Simulation summary

DFT-r2SCAN predicts that Mg2Hg2S3Se [R3m] (-2% (11-20) biaxial strain) has a strain-induced change in total energy of 5.125 meV/atom and an average in-plane normal stress (+ tensile, − compressive) of -1.620 GPa.
r²SCAN+SOC predicts that hole transport in HfO2 [Pbca] has a maximum PF/τ at 300 K of 14 ×10¹⁰ W/(m K² s), a maximum PF/τ at 600 K of 25 ×10¹⁰ W/(m K² s) and a maximum PF/τ at 900 K of 34 ×10¹⁰ W/(m K² s).
DFT-r2SCAN gives Ba(SCN)Cl [P21/m] a compression modulus of 30 GPa.
DFT-r2SCAN predicts that Sc2Rh2Au [P4/mbm] (remark: metallic, and in good metals electrons carry most of the heat) has a ratio of bulk to shear moduli (K/G) of 4.74, a longitudinal sound velocity v_L of 4.29 km/s, a v_t of 1.74 km/s, an average elastic wave velocity v_m of 1.97 km/s, a Debye temperature T_D of 227 K and a minimum lattice thermal conductivity of 0.64 W/(m·K).
DFT-r2SCAN gives TaPd8 [I4/mmm] an ω_p of 5.08 eV, an rms band velocity at the Fermi level of 4.92 ×10⁵ m/s, a ρλ of 11.2 ×10⁻¹⁶ Ω m², a smallest principal plasma frequency of 4.78 eV, a largest intraband plasma frequency of 5.22 eV and a resistivity scaling figure of merit ρλ for the best axis of 11.0 ×10⁻¹⁶ Ω m².
r²SCAN with HSE06 band edges predicts that a Ca antisite on the Te site in CaTe2O5 [P2_1/c] (at (0.35, 0.14, 0.49) on a 4e lattice site) (remark: further charges may be stable) has a N_unpaired (q = 0) of 0.00, a N_unpaired (q = -1) of 1 and a N_unpaired (q = -2) of 0.00.
DFT-HSE06 predicts that Pd(SeO3)2 [P21/c] has a theoretical smallest direct gap of 2.86 eV and a theoretical E_g^SOC of 2.84 eV.
optB88-vdW predicts that BaPtInSn2 [Imm2] has an enthalpy of formation of -0.68 eV atom⁻¹.
PET-OMat-S (machine-learned potential) gives CaAuLiGe2 [I-4m2] a Hill shear modulus of 31.65 GPa, a VRH Young's modulus of 80.96 GPa, a single-crystal elastic constant C11 of 91.31 GPa, a single-crystal elastic constant C12 of 34.26 GPa, a single-crystal elastic constant C13 of 47.82 GPa and a single-crystal elastic constant C33 of 115.5 GPa.
Experiment gives H2O (ice, P63/mmc) a mean surface energy of 0.106 J/m². DFT-r2SCAN predicts that the (110) surface of ice VIII (H2O) [I41/amd] has a surface energy γ of 0.33 J m-2.
PBE0 gives Ge3SiC4 [P-6m2] a theoretical energy band gap of 2.90 eV.
r²SCAN+rVV10 with HSE06 band edges predicts that a Mo vacancy in WMo3Se8 [P-6m2] (2h (1/3, 2/3, z) site with z = 0.25) has a zero-phonon transition energy for electron capture by the q = 0 defect of 1.01 eV, a relaxation energy E_rel (electron capture, initial charge 0) of 0.14 eV, a ⟨ħω⟩ (e⁻ capture, initial q = 0) of 18 meV, a Huang–Rhys factor (lower bound) for electron capture in the 0 charge state of 7.8, a classical ΔE_b for nonradiative electron capture at charge 0 of 1.35 eV and a luminescence band maximum for radiative capture of an electron by the defect with charge 0 of 0.87 eV.
DFT-r2SCAN gives GdYScSbO7 [Imma] a Sb–O nearest-neighbor distance of 1.97 Å, a Sc–O nearest-neighbor distance of 2.09 Å, an Y–O nearest-neighbor distance of 2.20 Å and a Gd–O nearest-neighbor distance of 2.30 Å.
DFT-r2SCAN gives Nb6VCr [I4/mmm] a m(V) of 1.32 Bohr magnetons and a m(Cr) of -2.02 Bohr magnetons.
DFT-r2SCAN gives Ti2SnSi3 [Pmmn] an elastic shear modulus of 76 GPa and a Young's modulus E of 186 GPa.
DFT-r2SCAN predicts that CuZn3W4O16 [P2] has an electron band mass of 4.10 m0.